Calculated properties

1. Fd-3m C(110) on I23 Bi12GeO20(110): r2SCAN+rVV10 minimum interfacial distance 1.36 Å
2. Ru(10$\bar{1}$0)/FeAs$_2$(010): r2SCAN+rVV10 minimum interfacial distance 2.32 Å, interfacial dipole shift -0.06 eV